First-principles data

1. monoclinic SnBiNa2Br8 (space group P2/m): r2SCAN+rVV10 shifted to the HSE06 gap refractive index n for 589 nm light polarised at 39° to the c axis 1.89, n_b(589 nm) 2.25, 589 nm refractive index along an indicatrix axis inclined at 36° to a 2.32
2. triclinic Ba4Ge2Te5Se3 (space group P1): r2SCAN+rVV10 shifted to the HSE06 gap 589 nm refractive index along an indicatrix axis inclined at 18° to a 2.74, principal refractive index at 589 nm (24° from b) 2.92, refractive index n in the crystallographic c direction at λ = 589 nm 3.16